Computed values

* monoclinic Pb<sub>4</sub>SeBr<sub>6</sub> (space group #8): r2SCAN formation energy -1.0 eV/atom
* InPd2Sb (space group P-6m2): optB88-vdW formation energy -0.3 eV/atom
* trigonal NiCuSeS (space group #156): SevenNet-l3i5 (machine-learned potential) formation energy -0.2 eV/atom
* Ti3AlB (space group Pm-3m): PBEsol formation energy -0.4 eV/atom
* AgPbBiSe3 (space group P3m1): r²SCAN+rVV10 formation energy -0.4 eV/atom
* trigonal Mg<sub>2</sub>BaN<sub>2</sub> (space group #164): r²SCANh formation energy -0.7 eV/atom
* YbPdAl (space group Cmcm): r2SCAN formation energy -0.8 eV/atom
* cubic CdSe (cadmium(II) selenide) (space group #225): PBEsol formation energy -0.5 eV/atom; vs observed: CdSe (α, P63mc): formation enthalpy -139 kJ/mol (298.15 K, from vapour pressure at 813-1013 K, Knudsen effusion)